Computed values

Crystal	Symmetry	Functional	Result
Ba5BiO2Sb	Cm, monoclinic	r²SCAN	unit cell volume (Z = 2) 623.1 Å³
CrNbO4	P-421m, tetragonal	r²SCAN+U	unit cell volume 130.7 Å³; number of atoms in the cell 12; volume per atom 10.89 Å³
VTaNbN3	P3m1	r²SCAN	unit cell volume 60.45 Å³; number of atoms in the cell 6
AsSbSr3	Pm-3m, cubic	SevenNet-0 (machine-learned potential)	unit cell volume (Z = 1) 201.0 Å³
rock-salt LaSb	Fm-3m	PBE0	unit cell volume (Z = 4) 279.4 Å³
HInSnSr	P3m1, trigonal	HSE06	unit cell volume 99.16 Å³; number of atoms in the cell 4
IrLiSnTi	F-43m, cubic	optPBE-vdW	unit cell volume (Z = 4) 253.3 Å³
P6Sc5Y	C2/m, monoclinic	r²SCAN	unit cell volume (Z = 2) 468.0 Å³; volume per atom 19.50 Å³
MnNa3Sb2Se6	C2/m, monoclinic	r²SCAN	unit cell volume 584.4 Å³; number of formula units Z 2; volume per atom 24.35 Å³
B12HfIn9O36PbSc	P3, trigonal	r²SCAN	unit cell volume 648.6 Å³; number of atoms in the cell 60
GaNi3	Pm-3m, cubic	PBE	unit cell volume (4 atoms) 46.07 Å³
C2Cs2Pd	P-3m1, trigonal	r²SCAN	unit cell volume 147.3 Å³; number of atoms in the cell 5